TiZr<sub>3</sub>Sr<sub>4</sub>O<sub>12</sub> (No. 123) was studied in HSE06, where its E<sub>f</sub> equals -3.3 eV per atom. Within r2SCAN, In<sub>11</sub>Ba<sub>28</sub> (No. 44) is found to have an E<sub>f</sub> of -0.4 eV per atom. InTiCo<sub>2</sub> (No. 194) was studied in r2SCAN, where its E<sub>f</sub> equals -0.1 eV per atom. Within r2SCAN+rVV10, C<sub>18</sub>H<sub>8</sub>O<sub>6</sub>Re<sub>2</sub> (No. 14) is found to have an E<sub>f</sub> of -0.2 eV per atom. fluorite-type RaF<sub>2</sub> was studied in r2SCAN, where its E<sub>f</sub> equals -4.1 eV per atom. Within r2SCAN, TaTl<sub>3</sub>O<sub>4</sub> (No. 217) is found to have an E<sub>f</sub> of -1.7 eV per atom. Within r2SCAN, Ni<sub>2</sub>Li<sub>3</sub>NaK<sub>2</sub>O<sub>4</sub> (No. 21) is found to have an E<sub>f</sub> of -1.3 eV per atom. ZnHg<sub>2</sub>Cd<sub>3</sub>S<sub>6</sub> (No. 156) was studied in MACE-MPA-0 (machine-learned potential), where its E<sub>f</sub> equals -0.5 eV per atom. Within r2SCAN, Ga<sub>6</sub>Ge<sub>5</sub> (No. 167) is found to have an E<sub>f</sub> of 0.1 eV per atom. GaZnNb (No. 129) was studied in PET-OMAD-S (machine-learned potential), where its E<sub>f</sub> equals -0.2 eV per atom. ScHBr2 (P63/mmc) was studied in r2SCAN+rVV10, where its E<sub>f</sub> equals -1.5 eV per atom. Within rMS-RPBEl, Cd<sub>2</sub>AuAg<sub>7</sub>Sb (No. 8) (remark: doubtful: it includes the strain energy of another functional's geometry) is found to have an E<sub>f</sub> of -0.1 eV per atom.